Computed values

| compound | space group | method | remark | result |
|---|---|---|---|---|
| cubic Ti$_4$Co$_7$Ge$_6$ | Im$\bar{3}$m, No. 229 | SevenNet-0 (machine-learned potential) | - | volume of the conventional unit cell (34 atoms) 448.4 Å³; volume per atom 13.19 Å³ |
| orthorhombic Ni$_5$SiBi | Cmcm, No. 63 | DFT-LDA | - | volume of the conventional unit cell (Z = 4) 365.1 Å³ |
| CdIn2S4 | P-42m | HSE03 | - | volume of the conventional unit cell (7 atoms) 184.3 Å³ |
| tetragonal Hg$_2$GeTe$_4$ | I$\bar{4}$, No. 82 | vdW-DF3-opt2 | - | volume of the conventional unit cell (14 atoms) 459.6 Å³ |
| Ge4SSeTe2 | R3m, no. 160 | MS2 | - | volume of the conventional unit cell (hexagonal axes) 563.8 Å³; number of formula units Z 3 |
| tetragonal Ca$_4$Cu$_4$SbAs$_3$ | I4mm, No. 107 | DFT-LDA | - | volume of the conventional unit cell 457.6 Å³; number of formula units Z 2 |
| tetragonal MgPd$_2$Ga | P4/mmm, No. 123 | TM | doubtful: it relaxed to a cell whose proportions differ from the given one's by over 8% | volume of the conventional unit cell (Z = 1) 58.91 Å³; volume per atom 14.73 Å³ |
| Sc3AlO | P63/mmc | rev-vdW-DF2 | - | volume of the conventional unit cell (Z = 2) 169.3 Å³; volume per atom 16.93 Å³ |
| trigonal BaCa$_7$Mn$_{15}$BeP$_{16}$ | P3m1, No. 156 | r2SCAN meta-GGA | - | volume of the conventional unit cell 789.6 Å³; number of atoms in the cell 40 |
| Gd2YO3BrF2 | P-3m1 | r2SCAN+rVV10 | - | volume of the conventional unit cell 291.2 Å³; number of formula units Z 2; volume per atom 16.18 Å³ |
| ReVS2Se2 | P3m1, no. 156 | PBE+D3(BJ) | - | volume of the conventional unit cell (Z = 1) 104.6 Å³ |
| TaGe | F-43m | r2SCAN meta-GGA | - | volume of the conventional unit cell (Z = 4) 196.7 Å³ |